Pd3TaTeSe7 [Pm]
functional: rVV10
unit cell volume (Z = 1): 274.3 Å³

SSb2SeTe [Pm]
functional: PBE+D3(BJ)
unit cell volume (10 atoms): 269.3 Å³

CH7N7O4 [Pc]
functional: HSE06+D3(BJ)
remark: doubtful: the cell isn't fully relaxed
unit cell volume: 355.6 Å³
number of formula units Z: 2
volume per atom: 9.359 Å³

N3O4Sc3Zr2 [Immm]
functional: SevenNet-l3i5 (machine-learned potential)
unit cell volume (24 atoms): 326.4 Å³

CF2O3Pb2 [Cm]
functional: r2SCAN+rVV10
unit cell volume (Z = 2): 244.8 Å³

GePt4Si3 [Pm]
functional: r2SCAN meta-GGA
unit cell volume: 123.4 Å³
number of formula units Z: 1
volume per atom: 15.43 Å³

CdCl2 [R-3m]
functional: r2SCAN+rVV10
unit cell volume (hexagonal axes, Z = 3): 220.9 Å³
volume per atom: 24.55 Å³

H4LiY [P2/c]
functional: r2SCAN meta-GGA
unit cell volume: 129.8 Å³
number of atoms in the cell: 12

BrF3 [Cmc21]
functional: MACE-MPA-0+D3(BJ) (machine-learned potential)
remark: doubtful: it relaxed to a cell whose proportions differ from the given one's by over 8%
unit cell volume (16 atoms): 283.1 Å³

Cu3Pd5 [I4/mmm]
functional: EAM (force field)
unit cell volume (16 atoms): 221.0 Å³

anti-Ruddlesden-Popper Ca4Sb2O [I4/mmm]
functional: HSE06 hybrid DFT
unit cell volume: 358.3 Å³
number of formula units Z: 2
volume per atom: 25.59 Å³

OPt [P4_2/mmc]
functional: r2SCAN meta-GGA
unit cell volume: 51.56 Å³
number of formula units Z: 2

AlPd12TiV2 [I4/mmm]
functional: DFT (PBEsol)
unit cell volume: 454.9 Å³
number of formula units Z: 2

Ta3PtB4 [Pmmm]
functional: r2SCAN meta-GGA
unit cell volume (8 atoms): 87.85 Å³

SrPbBr4 [P2/m]
functional: rVV10
unit cell volume (6 atoms): 215.4 Å³

YZrIrO6 [Pbca]
functional: r2SCAN meta-GGA
unit cell volume: 858.2 Å³
number of atoms in the cell: 72

Cd8S15Te [R3]
functional: r2SCAN+rVV10
unit cell volume (hexagonal axes): 1554 Å³
number of formula units Z: 3

Bi2Ca2Zn [Pmc2_1]
functional: r2SCAN+rVV10
unit cell volume (Z = 2): 288.3 Å³

cubic CdS [F-43m]
functional: SCAN+rVV10
unit cell volume: 200.1 Å³
number of atoms in the cell: 8

In3TaO7 [P-1]
functional: HSE06 hybrid DFT
unit cell volume (22 atoms): 271.3 Å³

BrCl4IK2Th [Cm]
functional: r2SCAN+rVV10+SOC
unit cell volume (Z = 2): 607.0 Å³

half-Heusler AsHfIr
functional: DFT (PBE)
unit cell volume (Z = 4): 231.6 Å³

MnSn [P4/nmm]
functional: r2SCAN meta-GGA
unit cell volume: 78.68 Å³
number of formula units Z: 2

AlCGaO [R3m]
functional: r2SCAN meta-GGA
unit cell volume (hexagonal axes): 144.0 Å³
number of formula units Z: 3

C4H11NBr2 [Pnma]
functional: r2SCAN+rVV10
unit cell volume: 754.6 Å³
number of atoms in the cell: 72
volume per atom: 10.48 Å³

O7Sn2W [P2_1/c]
functional: r2SCAN+rVV10
unit cell volume: 472.8 Å³
number of atoms in the cell: 40

KO3Br [R3m]
functional: CHGNet 0.3.0 (machine-learned potential)
unit cell volume (hexagonal axes): 278.7 Å³
number of formula units Z: 3

Cu2HgS4Sb [I-42m]
functional: PET-MAD-S 1.6 (machine-learned potential)
unit cell volume (16 atoms): 350.4 Å³

ScIn2AlO6 [R3]
functional: SevenNet-l3i5 (machine-learned potential)
unit cell volume (hexagonal axes, Z = 3): 350.4 Å³

malayaite (CaO5SiSn)
functional: r2SCAN, at 300 K with vibrations
unit cell volume (Z = 4): 395.5 Å³
volume per atom: 12.36 Å³

As2Cd2KNa [P4mm]
functional: HISS+SOC
unit cell volume: 155.4 Å³
number of formula units Z: 1

GaGeSbSe [P3m1]
functional: SevenNet-l3i5+D3(BJ) (machine-learned potential)
unit cell volume: 105.1 Å³
number of formula units Z: 1